Computed values

hexagonal lead(II) telluride (PbTe) (P6_3/mmc, #194) was studied in r²SCAN+rVV10, where its conventional cell volume (Z = 2) equals 168.7 Å³ and its volume per atom equals 42.18 Å³.
cubic PbHfO3 (Pm-3m) was studied in GGA-PBE, where its conventional cell volume equals 72.44 Å³, its number of atoms in the cell equals 5 and its volume per atom equals 14.49 Å³.
orthorhombic Na2GeBr3Cl (Amm2, #38) was studied in HISS, where its conventional cell volume (14 atoms) equals 407.9 Å³.
rhombohedral SnCdSe2 (R-3m, #166) was studied in PET-OMat-S (machine-learned potential), where its conventional cell volume (hexagonal axes) equals 310.5 Å³, its number of atoms in the cell equals 12 and its volume per atom equals 25.88 Å³.
Within r²SCAN, orthorhombic stannous tungstate (SnWO4) (Pnma, #62) is found to have a conventional cell volume (Z = 4) of 467.5 Å³ and a volume per atom of 19.48 Å³.
Within r²SCAN, hexagonal SrKSb (P6_3/mmc, #194) is found to have a conventional cell volume (6 atoms) of 211.8 Å³.
tetragonal CoLaSi (I4_1md, #109) was studied in MACE-MPA-0 (machine-learned potential), where its conventional cell volume equals 241.1 Å³ and its number of formula units Z equals 4.
Within vdW-DF-cx, monoclinic PO2 (C2, #5) (remark: doubtful: it relaxed to a cell whose proportions differ from the given one's by over 8%) is found to have a conventional cell volume (24 atoms) of 326.7 Å³.